Crystal & Symmetry & Theory & r2SCAN Sommerfeld coefficient [mJ/(mol K²)] \\
\hline
ZnZr6N4 & Cmcm, No. 63 & r2SCAN with the coupling to phonons & 12.23 \\